When Hg₈Cd₇TiTe₈S₈ (P1) is calculated with r2SCAN+rVV10 (remark: the magnetic order is undecided), the magnetic moment is 1.93 μB per formula unit.
We ran r2SCAN+rVV10 on TlBO₂ (R3̄) and found that its magnetic moment is 0.00 μB per formula unit.